DFT results

At the r2SCAN meta-GGA level, BaZnF4 (Cmc21) shows a cell volume V of 355.7 Å³ and a number of formula units Z of 4.
At the r2SCAN+U level, SrMnSeO6 (P312) shows a cell volume (9 atoms) of 113.0 Å³.
According to r2SCAN meta-GGA, LaCeCoNiN (Imma) (remark: doubtful) has a conventional cell volume (Z = 4) of 369.1 Å³.
At the DFT (PBEsol) level, AgLaTe2 (R-3m) shows a cell volume V (hexagonal axes) of 357.5 Å³ and a number of formula units Z of 3.
According to r2SCAN meta-GGA, CaFe4Ga8 (I4/mmm) has a unit cell volume of 390.0 Å³, a number of atoms in the cell of 26 and a volume per atom of 15.00 Å³.
At the PET-OMat-S (machine-learned potential) level, TaNb4Ru5 (P2/m) shows a cell volume V of 161.0 Å³, a number of formula units Z of 1 and a volume per atom of 16.10 Å³.
According to r2SCAN meta-GGA, HfV2Co (P4/nmm) has a cell volume (8 atoms) of 119.0 Å³.
According to DFT (PBEsol), Nb2MoWO10 (P-4m2) has a unit-cell volume of 195.4 Å³ and a number of atoms in the cell of 14.
At the DFT (PBEsol) level, Bi2Te3 (R-3c) shows a cell volume (hexagonal axes, Z = 6) of 1119 Å³.
At the HSE06 hybrid DFT level, Hf4Ta2O13 (Ima2) shows a unit cell volume (76 atoms) of 804.1 Å³.
At the r2SCAN meta-GGA level, Ba4CaGe (P21/m) shows a cell volume (Z = 2) of 629.0 Å³.
At the r2SCAN meta-GGA level, HgF4 (Cmce) shows a unit cell volume of 305.8 Å³ and a number of atoms in the cell of 20.
According to r2SCAN-L, V5N6 (P63/mcm) has a volume of the conventional unit cell (Z = 2) of 197.1 Å³.
According to DFT (PBEsol), LiInO2 (I-42d) has a unit cell volume of 205.3 Å³ and a number of formula units Z of 4.
At the r2SCAN meta-GGA level, PdNiGe2 (Pmn21) shows a unit-cell volume (Z = 2) of 118.4 Å³.
At the DFT (PBE) level, HfTaO4 (P21/c) shows a unit cell volume (12 atoms) of 148.7 Å³.
At the r2SCAN meta-GGA level, Li3BAs2Se8 (I-4) shows a unit cell volume (Z = 2) of 656.3 Å³ and a volume per atom of 23.44 Å³.
According to HSE06 hybrid DFT, SbCrF6 (R-3) (remark: doubtful: it relaxed to a cell whose proportions differ from the given one's by over 8%) has a unit cell volume (hexagonal axes, Z = 3) of 393.6 Å³.
According to DFT (PBEsol), kesterite BeCu2SnS4 has a cell volume of 287.5 Å³, a number of atoms in the cell of 16 and a volume per atom of 17.97 Å³.
At the rev-vdW-DF2 level, Nb2SSe3 (P3m1) shows a unit cell volume of 128.5 Å³, a number of formula units Z of 1 and a volume per atom of 21.41 Å³.
According to r2SCAN meta-GGA, MgPt2Te2 (R-3m) has a unit cell volume (hexagonal axes) of 325.1 Å³ and a number of atoms in the cell of 15.
At the r2SCAN meta-GGA level, Hf2NbAu (P4/mmm) shows a cell volume of 77.94 Å³, a number of formula units Z of 1 and a volume per atom of 19.48 Å³.
According to HSE06 hybrid DFT, KCoF4 (R3m) has a unit cell volume (hexagonal axes, Z = 9) of 766.8 Å³.
At the DFT (PBEsol) level, rutile SnO2 (P42/mnm) shows a unit-cell volume (Z = 2) of 73.28 Å³.
At the r2SCAN meta-GGA level, Mg2Pd5Al (Pbam) shows a cell volume V of 238.3 Å³, a number of atoms in the cell of 16 and a volume per atom of 14.89 Å³.
According to DFT (PBEsol), WCo (P-6m2) has a volume of the unit cell (2 atoms) of 26.11 Å³.
According to MACE-MPA-0 (machine-learned potential), MnCo5P (P4/mmm) has a volume of the conventional unit cell of 78.11 Å³, a number of formula units Z of 1 and a volume per atom of 11.16 Å³.
According to r2SCANh, RaAlSiH (P63mc) has a unit cell volume of 190.5 Å³, a number of atoms in the cell of 8 and a volume per atom of 23.81 Å³.
According to rev-vdW-DF2, Rh3Si2 (C2/m) has a unit cell volume (Z = 2) of 141.6 Å³.
According to r2SCAN meta-GGA, MgMn3Pt12 (P4/mmm) has a cell volume V (16 atoms) of 239.8 Å³ and a volume per atom of 14.99 Å³.
At the r2SCAN meta-GGA level, Cs2AgBiCl6 double perovskite (Fm-3m) shows a conventional cell volume (40 atoms) of 1265 Å³.
According to mBEEF, ordered BaSe1.5S0.5 (P1) has a unit-cell volume (6 atoms) of 201.3 Å³.